Simulation summary

Q: What does RPBE give for a (100)-oriented surface of tetragonal Tl2TbCa (P4/mmm, tetragonal) (remark: on the TbTl side of (100), next to Tb and Tl, at a higher saddle than the lowest, with the bond at 1.40 Å)?
A: The RPBE energy of the N2 dissociation transition state relative to the gas-phase molecule and clean surface is 0.31 eV.